Simulation summary

V2OsB2 (P4/mbm) by DFT-r2SCAN => unit cell volume (Z = 2) 100.1 Å³
Be2Zn2TeSe3 (Pm) by HSE12 => unit cell volume 169.9 Å³, number of formula units Z 1, volume per atom 21.23 Å³
Gd3ScO6 (Ia-3) by DFT-r2SCAN => unit cell volume 1179 Å³, number of formula units Z 8
In3GaSb2P2 (Cmm2) by DFT-PBE => unit cell volume (16 atoms) 479.3 Å³
Ti4Cd2N (Fd-3m) by r2SCAN+rVV10 => unit cell volume 1723 Å³, number of formula units Z 16
SnGe4Se2Te3 (Cm) by DFT-PBEsol => unit cell volume (20 atoms) 504.9 Å³
NaNCO (R3m) by DFT-r2SCAN => unit cell volume (hexagonal axes) 165.3 Å³, number of formula units Z 3
NbPtGe (Pnma) by DFT-r2SCAN => unit cell volume (12 atoms) 192.5 Å³